When YIn$_2$N$_3$ (Cmcm, No. 63) is calculated with DFT (r2SCAN), the volume of the conventional unit cell is 372.9 Å³ and the number of atoms in the cell is 24.

When MgZn$_2$Se$_3$ (P3m1, No. 156) is calculated with PET-OMat-S (machine-learned potential), the unit cell volume (Z = 1) is 148.3 Å³.

When CsRbAuBi (Ama2) is calculated with PET-OMAD-S (machine-learned potential), the unit cell volume is 640.0 Å³ and the number of formula units Z is 4.

When Ca$_2$Ti$_2$MnO$_8$ (C2/m, No. 12) is calculated with PET-OMat-S (machine-learned potential), the unit cell volume is 322.2 Å³, the number of atoms in the cell is 26 and the volume per atom is 12.39 Å³.